Computed values

compound  space group  case  method  result
Cd₄HgSe₅TeZn  Cm, no. 8  under uniaxial strain of +3% in the [001] direction, other dimensions fixed  HSE06  calculated smallest direct gap 0.830 eV; energy relative to the unstrained cell 5.162 meV/atom; uniaxial stress, positive in tension 2.072 GPa
BaIn₂Rh₂  C2/m, no. 12  -  r²SCAN  mean Bader charge (Ba) 1.27 e; mean Bader charge (Rh) -0.79 e; mean Bader charge (In) 0.16 e
NbO₆TiY  P3̄1c, no. 163  -  r²SCAN  energy above hull 48 meV/atom; cohesive energy 6.96 eV/atom; density 4.84 g/cm³
CuF₆GaRb  C2, no. 5  -  r²SCAN  net moment 0.11 μB/atom